{"compound": "GeTe", "space_group": "P63mc, #186", "method": "DFT-LDA", "cell volume [Å³]": 124.8, "number of formula units Z": 2}
{"compound": "KLiNb2O6 (potassium lithium niobium oxide)", "space_group": "R32, #155", "method": "SevenNet-0 (machine-learned potential)", "unit-cell volume (hexagonal axes) [Å³]": 377.6, "number of formula units Z": 3}
{"compound": "WS3", "space_group": "Pm-3m", "method": "PET-MAD-S 1.6 (machine-learned potential)", "unit-cell volume (Z = 1) [Å³]": 101.3}
{"compound": "LiRh2Ge (lithium rhodium germanide)", "space_group": "Fm-3m, #225", "method": "r2SCAN+rVV10", "volume of the unit cell (Z = 4) [Å³]": 199.3}
{"compound": "ZnH2", "space_group": "I-42d", "method": "r2SCAN+rVV10", "cell volume V (Z = 4) [Å³]": 136.3}
{"compound": "Rb4OBr2", "space_group": "I4/mmm", "method": "MACE-MPA-0 (machine-learned potential)", "volume of the conventional unit cell [Å³]": 527.9, "number of formula units Z": 2}
{"compound": "Bi2O2Se", "space_group": "I4/mmm, #139", "method": "DFT-LDA", "unit cell volume [Å³]": 178.2, "number of atoms in the cell": 10}
{"compound": "NdScO3 (neodymium scandium oxide)", "space_group": "Pnma, #62", "method": "revPBE", "unit-cell volume (Z = 4) [Å³]": 269.4}
{"compound": "Sr3W2O9", "space_group": "C2/c", "method": "HSE06 hybrid DFT", "conventional cell volume [Å³]": 726.9, "number of formula units Z": 4, "volume per atom [Å³]": 12.98}
{"compound": "ordered CaSn2Se2.5S0.5", "space_group": "Cmmm, #65", "method": "r2SCAN meta-GGA", "unit-cell volume (24 atoms) [Å³]": 639.2}
{"compound": "TiCuPtAl intermetallic", "space_group": "F-43m, #216", "method": "SOGGA11", "cell volume V (Z = 4) [Å³]": 236.9, "volume per atom [Å³]": 14.81}
{"compound": "CoNiAg2 intermetallic", "space_group": "P-6m2, #187", "method": "r2SCAN+rVV10", "unit cell volume [Å³]": 111.5, "number of formula units Z": 2}
{"compound": "RbSnBr3 (rubidium tin bromide)", "space_group": "Pm-3m, #221", "method": "DFT (PBEsol)", "cell volume [Å³]": 190.3, "number of formula units Z": 1}
{"compound": "Ge3Pb5O8", "space_group": "Imm2", "method": "SevenNet-0 (machine-learned potential)", "remark": "doubtful: it relaxed to a cell whose proportions differ from the given one's by over 8%", "unit cell volume [Å³]": 665.6, "number of formula units Z": 2, "volume per atom [Å³]": 20.80}
{"compound": "ordered Mg0.5Zn0.5O", "space_group": "R-3m, #166", "method": "DFT (PBEsol)", "unit cell volume (hexagonal axes, 12 atoms) [Å³]": 114.5, "volume per atom [Å³]": 9.540}
{"compound": "Hf4FePt intermetallic", "space_group": "P4/mcc, #124", "method": "PET-OMat-S (machine-learned potential)", "unit cell volume (Z = 2) [Å³]": 229.1}
{"compound": "InGaSe2 (indium gallium selenide)", "space_group": "P63mc, #186", "method": "r2SCAN+rVV10", "volume of the unit cell [Å³]": 216.2, "number of formula units Z": 2}
{"compound": "GaYN2", "space_group": "P3m1", "method": "r2SCAN meta-GGA", "volume of the conventional unit cell (4 atoms) [Å³]": 59.45}
{"compound": "Zr2Co2In intermetallic", "space_group": "P4/mbm, #127", "method": "r2SCAN meta-GGA", "unit cell volume (10 atoms) [Å³]": 174.5, "volume per atom [Å³]": 17.45}
{"compound": "Sr2ReO4", "space_group": "I4/mmm", "method": "HSE06 hybrid DFT", "cell volume V (Z = 2) [Å³]": 196.1}
{"compound": "Ti", "space_group": "Im-3m", "method": "DFT (PBEsol)", "unit cell volume [Å³]": 33.08, "number of atoms in the cell": 2}
{"compound": "Na2WCl6 (sodium tungsten chloride)", "space_group": "P21/c, #14", "method": "r2SCAN+U+rVV10", "unit cell volume (Z = 2) [Å³]": 423.0, "volume per atom [Å³]": 23.50}
{"compound": "In3GaSb4", "space_group": "P-43m", "method": "SevenNet-l3i5 (machine-learned potential)", "unit cell volume [Å³]": 279.1, "number of atoms in the cell": 8}
{"compound": "HfTi6Bi intermetallic", "space_group": "Amm2, #38", "method": "r2SCAN meta-GGA", "conventional cell volume (Z = 2) [Å³]": 303.4, "volume per atom [Å³]": 18.96}